Simulation summary

alpha-bismuth telluride, at 300 K by r2SCAN+rVV10 → median mean free path Λ of thermal energy carriers 24 nm, median group velocity vg of the heat carriers 1.2 km s⁻¹, κ-weighted median phonon relaxation time 19 ps
KNaGdTaO5 (P4/nmm), at 300 K by r2SCAN → median mean free path Λ of thermal energy carriers 26 nm, median group velocity vg of the heat carriers 2.3 km s⁻¹, κ-weighted median phonon relaxation time 11 ps
LaY7O12 (C2/c), at 600 K by r2SCAN → median mean free path Λ of thermal energy carriers 45 nm, median group velocity vg of the heat carriers 3.2 km s⁻¹, κ-weighted median phonon relaxation time 13 ps
Fe2BP3O12 (P63/m), at 300 K by r2SCAN+U → median mean free path Λ of thermal energy carriers 69 nm, median group velocity vg of the heat carriers 4.0 km s⁻¹, κ-weighted median phonon relaxation time 19 ps
Sr2FeAsO6 (Fm-3m), at 300 K by r2SCAN+U → median mean free path Λ of thermal energy carriers 7.3 nm, median group velocity vg of the heat carriers 3.7 km s⁻¹, κ-weighted median phonon relaxation time 2.7 ps
CaMg2(PO4)2 (P-3), at 300 K by r2SCAN → median mean free path Λ of thermal energy carriers 9.0 nm, median group velocity vg of the heat carriers 3.0 km s⁻¹
CuAu-ordered GaAs0.5P0.5, at 600 K by r2SCAN → median mean free path Λ of thermal energy carriers 180 nm, median group velocity vg of the heat carriers 2.9 km s⁻¹, κ-weighted median phonon relaxation time 47 ps
ScGeSbO6 (P42nm), at 600 K by r2SCAN → median mean free path Λ of thermal energy carriers 27 nm, median group velocity vg of the heat carriers 4.0 km s⁻¹, κ-weighted median phonon relaxation time 5.7 ps
Mg31ZnO32 (Pm-3m), at 600 K by r2SCAN → median mean free path Λ of thermal energy carriers 65 nm, median group velocity vg of the heat carriers 6.2 km s⁻¹, κ-weighted median phonon relaxation time 11 ps
ordered In0.5Al0.5BO3 (R-3), at 600 K by r2SCAN → median mean free path Λ of thermal energy carriers 28 nm, median group velocity vg of the heat carriers 4.1 km s⁻¹, κ-weighted median phonon relaxation time 5.8 ps
Mg4Te3S (Pmm2), at 300 K by r2SCAN+rVV10 → median mean free path Λ of thermal energy carriers 92 nm, median group velocity vg of the heat carriers 2.0 km s⁻¹, κ-weighted median phonon relaxation time 45 ps
α-silver gallium oxide (R-3m), at 300 K by r2SCAN → median mean free path Λ of thermal energy carriers 43 nm, median group velocity vg of the heat carriers 3.6 km s⁻¹, κ-weighted median phonon relaxation time 12 ps
NiAlCrO4 (P41), at 600 K by r2SCAN+U → median mean free path Λ of thermal energy carriers 15 nm, median group velocity vg of the heat carriers 3.9 km s⁻¹, κ-weighted median phonon relaxation time 3.1 ps
VO2 (vanadium dioxide) (C2/m), at 300 K by r2SCAN+U → median mean free path Λ of thermal energy carriers 43 nm, median group velocity vg of the heat carriers 3.9 km s⁻¹, κ-weighted median phonon relaxation time 9.3 ps
MgNi2IrO6 (R3), at 600 K by r2SCAN+U → median mean free path Λ of thermal energy carriers 25 nm, median group velocity vg of the heat carriers 3.3 km s⁻¹, κ-weighted median phonon relaxation time 7.1 ps
Bi3Al5S12 (Ia-3d), at 300 K by r2SCAN → median mean free path Λ of thermal energy carriers 2.2 nm, median group velocity vg of the heat carriers 1.5 km s⁻¹, κ-weighted median phonon relaxation time 2.0 ps